{"formula": "Ag2 Al4 Sc3", "sg": "No. 12", "xc": "DFT-r2SCAN", "worst-axis resistivity scaling figure of merit ρ_0 × λ [×10⁻¹⁶ Ω m²]": 19.5}